SrV2O4 in Pmmn by HSE → electronic permittivity 4.09, refractive index 2.02, birefringence 0.277, reflectance below the gap 0.114, electronic polarisability 10.9 Å³ per formula unit
ZrPdZnIn in F-43m by r²SCAN → mean Bader basin volume (Zr) 14.8 Å³, mean Bader basin volume (Pd) 21.0 Å³, mean Bader basin volume (Zn) 16.4 Å³, mean Bader basin volume (In) 18.9 Å³
Cs2TiBr4Cl2 in I4/mmm, on the lattice of Rb2TiBr4Cl2 by HSE12s → calculated band gap 2.82 eV
Sm3Hg8 in R-3m by r2SCAN+rVV10 (remark: 4f moments left out) → net magnetic moment 0.00 μB/atom
K2CdSiS4 in I-42m by GGA-PBEsol (remark: without LO-TO splitting) → highest zone-center phonon frequency 518 cm-1
Ti2InN in R3m, on the lattice of Hf2InN by GGA-PBEsol → density of states within about 0.2 eV of the Fermi level 0.586 states/eV per atom, mean Fermi velocity 2.785 10⁵ m/s
LiMgAsO4 in Pnma by r²SCAN → rms displacement along one axis at 0 K (Li) 0.096 Å, rms displacement along one axis at 0 K (Mg) 0.051 Å, rms displacement along one axis at 0 K (As) 0.035 Å, rms displacement along one axis at 0 K (O) 0.057 Å
C11H14ClN3O2S in P-1 by r²SCAN → r2SCAN gap without the coupling 3.58 eV